{"compound": "orthorhombic As2Ba2Mn", "space_group": "Ibam, orthorhombic", "method": "r2SCAN+rVV10 and PBEsol+U", "static permittivity": 19.2}
{"compound": "parkerite-type Bi2Ni3S2", "system": "(001)-oriented surface, top layer NiS2, then Bi", "method": "r2SCAN", "outer atoms move out from slab middle (Ni) [Å]": -0.49, "outer atoms move out from slab middle (S) [Å]": 0.04}
{"compound": "Zr4PtAg", "space_group": "P4/mmm", "method": "r2SCAN", "energy of formation [eV/atom]": -0.43}
{"compound": "tetragonal Au4NiPd5", "space_group": "P4/mmm, tetragonal", "method": "r2SCAN", "nearest neighbours (Ni–Pd) [Å]": 2.56, "nearest neighbours (Pd–Au) [Å]": 2.83}
{"compound": "orthorhombic strontium zirconate", "space_group": "Pnma, orthorhombic", "system": "+4.5% [010]/[100] shear strain", "method": "rigid-ion Morse (force field)", "energy relative to the unstrained cell [meV/atom]": 7.077, "shear stress [GPa]": 3.591}
{"compound": "InGaSn5", "space_group": "P4/mmm", "method": "r2SCAN", "states at the Fermi level per eV per atom of its element (In 5s)": 0.13, "states at the Fermi level per eV per atom of its element (In 5p)": 0.30, "states at the Fermi level per eV per atom of its element (Ga 4s)": 0.11, "states at the Fermi level per eV per atom of its element (Ga 4p)": 0.25, "states at the Fermi level per eV per atom of its element (Sn 5s)": 0.090, "states at the Fermi level per eV per atom of its element (Sn 5p)": 0.42}
{"compound": "orthorhombic Bi3In3Sr2", "space_group": "Pmmm, orthorhombic", "system": "(010)-oriented surface, top layer InBi (out of In3Bi), then Sr2Bi2 and, on the other side, top layer 2 In (out of In3Bi), then Sr2Bi2", "method": "r2SCAN+rVV10", "mean surface energy [J/m²]": 0.64, "mean tensile surface stress averaged over directions [N/m]": 0.6}
{"compound": "monoclinic AuGaS2", "space_group": "Cc, monoclinic", "method": "r2SCAN", "electron Frohlich coupling": 0.501, "electron polaron binding [meV]": 17, "electron polaron mass [m_e]": 0.43, "hole Frohlich coupling": 0.588, "hole polaron binding [meV]": 19, "hole polaron mass [m_e]": 0.50}
{"compound": "orthorhombic NiSiTi", "system": "(001)-oriented surface, top layer Ni, then Si", "method": "r2SCAN", "work function [eV]": 4.44}
{"compound": "tetragonal Co4Ge6Sc", "space_group": "I-42m, tetragonal", "method": "r2SCAN", "interband ε2 (3 eV)": 18, "interband ε2 (5 eV)": 15}
{"compound": "orthorhombic Al4Ga2La", "space_group": "Cmmm, orthorhombic", "method": "PBEsol", "density of states within about 0.2 eV of the Fermi level [states/eV per atom]": 0.576}
{"compound": "6H-perovskite Ba3BiO9Ru2", "method": "r2SCAN", "net moment [μB/atom]": 0.00}